Computed values

r2SCAN meta-GGA run on Ag4Cu5O10 (C2/m) finished: unit-cell volume (38 atoms) = 456.0 Å³
MS2 run on molybdenum (Mo) (Im-3m, no. 229) finished: conventional cell volume = 31.16 Å³, number of atoms in the cell = 2
r2SCAN meta-GGA run on TiReGe (P4/nmm) finished: unit cell volume (6 atoms) = 95.22 Å³
DFT (PBEsol) run on SrMgIn2Zn2 (P-3m1) finished: conventional cell volume = 138.2 Å³, number of formula units Z = 1
DFT (PBE) run on Sr₂TiHfO₆ (P4/mmm, no. 123) finished: cell volume V = 133.1 Å³, number of atoms in the cell = 10
r2SCAN meta-GGA run on Tb6BeI12 (R-3) finished: unit cell volume (hexagonal axes) = 2239 Å³, number of atoms in the cell = 57
WC run on wurtzite SiGe (P6₃mc, no. 186) finished: unit-cell volume (4 atoms) = 85.64 Å³
PBE+D3(BJ) run on In₄TeSeS₂ (P3m1, no. 156) finished: conventional cell volume = 233.3 Å³, number of formula units Z = 1, volume per atom = 29.17 Å³
PET-OMat-S (machine-learned potential) run on FeCr2Te4 (C2/m) finished: cell volume V (Z = 2) = 321.2 Å³
r2SCAN meta-GGA run on Zn₅N₃ (P-3m1, no. 164) finished: cell volume = 210.1 Å³, number of formula units Z = 2, volume per atom = 13.13 Å³
r2SCAN meta-GGA run on Na₂W₆N₉ (P-62m, no. 189) finished: cell volume V = 191.1 Å³, number of atoms in the cell = 17
r2SCAN+U run on La₂MnTcO₆ (P2₁/c, no. 14) finished: unit cell volume (Z = 2) = 260.4 Å³